{"formula": "hexagonal Sc4MgC2Te", "sg": "P-6m2, No. 187", "xc": "r²SCAN", "formation energy relative to the convex hull [meV per atom]": 47, "cohesive energy (E_coh) [eV per atom]": 5.12, "DOS at EF [per eV per atom]": 0.31, "bare electronic specific heat coefficient γ [mJ/(mol K²)]": 5.76, "density ρ [g/cm3]": 3.89, "ΔEf with SOC [eV per atom]": -0.699}